Calculated properties

At the r²SCAN level, AuCs₂PS₄ (space group Pbcm) shows a calculated density of 4.06 g/cm³, an energy above the convex hull of competing phases of -37 meV atom⁻¹ and a crystal binding energy relative to isolated atoms of 3.44 eV atom⁻¹.
At the r²SCAN level, AuMg₄Rh₃ (space group I4/mmm) shows an energy of decomposition with loss of solid magnesium of 0.85 eV per Mg atom and a first-stage gravimetric magnesium release capacity of 2.7 %.
At the r²SCAN level, BiMg₄Ni (space group Immm) shows a real part of the dielectric function at 633 nm of -5.1 and an imaginary part of the relative permittivity at 633 nm of 27.
At the r²SCAN level, the (10-2) surface of Sn(SeO3)2 (space group P21/c) (ending in O over O and O, from the bulk band edges) shows an E_vac − E_VBM of 8.9 eV.
At the r2SCAN+rVV10 level, Ir₂Mg₃Pd (space group Cmmm) (remark: doubtful: it includes the strain energy of another functional's geometry) shows a formation energy per atom of -0.5 eV atom⁻¹.
At the r2SCAN+U level, As₂Ni₂O₇ (space group P1) shows a calculated derivative of the smallest direct gap with respect to ln V of -0.51 eV, a d ln M/d ln V of 0.03 and a bulk modulus −V(∂P/∂V) of 119 GPa.
According to PET-MAD-S 1.6 (machine-learned potential), Hf2ZnGa5 (space group Cmmm) (remark: without LO-TO splitting) has an ω_max(Γ) of 228 1/cm.
At the vdW-DF-cx level, GePdS₄ (space group P2/m) (remark: doubtful: the gap is so narrow that the bands may be crossed or inverted) shows a calculated minimum direct band gap of 0.519 eV.